First-principles data

Crystal; Symmetry; Theory; Remark; r²SCAN barrier height ΔE‡ for dissociating adsorbed N2 [eV]; N2 dissociation TS energy (r2SCAN) [eV]; r2SCAN energy of N2 fragments coadsorbed on neighboring sites [eV]
Ba2EuZn2 (001) surface; I4/mmm, No. 139; DFT-r2SCAN; on (001), next to Ba, Eu and Zn; 0.49; -0.34; -1.82